* Y6AgS5 (space group C2/m): r2SCAN 400–700 nm absorption cross section per volume of a sphere in water in the small-particle limit 43 μm²/μm³, 700–1350 nm absorption cross section per volume of a sphere in water in the small-particle limit 4.9 μm²/μm³
* Ca3Ir2B (space group C2/c): r2SCAN 400–700 nm absorption cross section per volume of a sphere in water in the small-particle limit 17 μm²/μm³, 700–1350 nm absorption cross section per volume of a sphere in water in the small-particle limit 7.9 μm²/μm³
* hexagonal Ta7Fe3B8 (space group P6/mmm, #191): r2SCAN 400–700 nm absorption cross section per volume of a sphere in water in the small-particle limit 12 μm²/μm³, 700–1350 nm absorption cross section per volume of a sphere in water in the small-particle limit 4.1 μm²/μm³
* LaNi2Ge (space group P63/mmc): r2SCAN 400–700 nm absorption cross section per volume of a sphere in water in the small-particle limit 21 μm²/μm³, 700–1350 nm absorption cross section per volume of a sphere in water in the small-particle limit 6.9 μm²/μm³
* hexagonal TiMoP (space group P-62m, #189): r2SCAN 400–700 nm absorption cross section per volume of a sphere in water in the small-particle limit 8.5 μm²/μm³, 700–1350 nm absorption cross section per volume of a sphere in water in the small-particle limit 3.0 μm²/μm³
* orthorhombic Zr3ZnN (space group Cmcm, #63): r2SCAN 400–700 nm absorption cross section per volume of a sphere in water in the small-particle limit 18 μm²/μm³, 700–1350 nm absorption cross section per volume of a sphere in water in the small-particle limit 5.4 μm²/μm³
* Ca6Mg7 (space group R-3m): r2SCAN 400–700 nm absorption cross section per volume of a sphere in water in the small-particle limit 44 μm²/μm³, 700–1350 nm absorption cross section per volume of a sphere in water in the small-particle limit 2.5 μm²/μm³
* monoclinic BaGaBi2 (space group C2/c, #15): r²SCAN+rVV10 400–700 nm absorption cross section per volume of a sphere in water in the small-particle limit 12 μm²/μm³, 700–1350 nm absorption cross section per volume of a sphere in water in the small-particle limit 4.7 μm²/μm³
* Sr2AgAuSb2 (space group P-6m2): r²SCAN+rVV10 400–700 nm absorption cross section per volume of a sphere in water in the small-particle limit 11 μm²/μm³, 700–1350 nm absorption cross section per volume of a sphere in water in the small-particle limit 1.5 μm²/μm³
* tetragonal Nb2Pt9Zn (space group P4/mmm, #123): r2SCAN 400–700 nm absorption cross section per volume of a sphere in water in the small-particle limit 7.0 μm²/μm³, 700–1350 nm absorption cross section per volume of a sphere in water in the small-particle limit 2.6 μm²/μm³
* hexagonal TiCuGa (space group P6_3/mmc, #194): r2SCAN 400–700 nm absorption cross section per volume of a sphere in water in the small-particle limit 16 μm²/μm³, 700–1350 nm absorption cross section per volume of a sphere in water in the small-particle limit 4.9 μm²/μm³
* orthorhombic Hf2CuZn3 (space group Pmm2, #25): r2SCAN 400–700 nm absorption cross section per volume of a sphere in water in the small-particle limit 19 μm²/μm³, 700–1350 nm absorption cross section per volume of a sphere in water in the small-particle limit 6.7 μm²/μm³
* hexagonal LiMgGa4 (space group P-6m2, #187): r2SCAN 400–700 nm absorption cross section per volume of a sphere in water in the small-particle limit 6.8 μm²/μm³, 700–1350 nm absorption cross section per volume of a sphere in water in the small-particle limit 5.3 μm²/μm³
* orthorhombic Y2Cu3Zn4 (space group Fmmm, #69): r2SCAN 400–700 nm absorption cross section per volume of a sphere in water in the small-particle limit 16 μm²/μm³, 700–1350 nm absorption cross section per volume of a sphere in water in the small-particle limit 3.6 μm²/μm³
* orthorhombic La2Pt2Cu (space group Immm, #71): r2SCAN 400–700 nm absorption cross section per volume of a sphere in water in the small-particle limit 16 μm²/μm³, 700–1350 nm absorption cross section per volume of a sphere in water in the small-particle limit 6.3 μm²/μm³
* orthorhombic ordered Sr0.5Ca0.5Al (space group Cmcm, #63): r2SCAN 400–700 nm absorption cross section per volume of a sphere in water in the small-particle limit 31 μm²/μm³, 700–1350 nm absorption cross section per volume of a sphere in water in the small-particle limit 6.6 μm²/μm³
* eta-carbide Mo4Ni2C: r2SCAN 400–700 nm absorption cross section per volume of a sphere in water in the small-particle limit 9.1 μm²/μm³, 700–1350 nm absorption cross section per volume of a sphere in water in the small-particle limit 3.0 μm²/μm³
* Ru5RhAl6 (space group Cmmm): r2SCAN 400–700 nm absorption cross section per volume of a sphere in water in the small-particle limit 25 μm²/μm³, 700–1350 nm absorption cross section per volume of a sphere in water in the small-particle limit 5.6 μm²/μm³
* orthorhombic V2CrRu3 (space group Cmmm, #65): r2SCAN 400–700 nm absorption cross section per volume of a sphere in water in the small-particle limit 7.3 μm²/μm³, 700–1350 nm absorption cross section per volume of a sphere in water in the small-particle limit 3.4 μm²/μm³
* rhombohedral Ba3Rh7Si2 (space group R-3m, #166): r2SCAN 400–700 nm absorption cross section per volume of a sphere in water in the small-particle limit 18 μm²/μm³, 700–1350 nm absorption cross section per volume of a sphere in water in the small-particle limit 4.8 μm²/μm³
* LaMg2Ga6 (space group Immm): r2SCAN 400–700 nm absorption cross section per volume of a sphere in water in the small-particle limit 9.6 μm²/μm³, 700–1350 nm absorption cross section per volume of a sphere in water in the small-particle limit 3.3 μm²/μm³
* La6SnSb (space group P4/mmm): r2SCAN 400–700 nm absorption cross section per volume of a sphere in water in the small-particle limit 20 μm²/μm³, 700–1350 nm absorption cross section per volume of a sphere in water in the small-particle limit 4.9 μm²/μm³
* orthorhombic La4NiTe3 (space group Cmmm, #65): r²SCAN+rVV10 400–700 nm absorption cross section per volume of a sphere in water in the small-particle limit 14 μm²/μm³, 700–1350 nm absorption cross section per volume of a sphere in water in the small-particle limit 12 μm²/μm³
* monoclinic YAu3Al3 (space group P2_1/m, #11): r2SCAN 400–700 nm absorption cross section per volume of a sphere in water in the small-particle limit 15 μm²/μm³, 700–1350 nm absorption cross section per volume of a sphere in water in the small-particle limit 5.5 μm²/μm³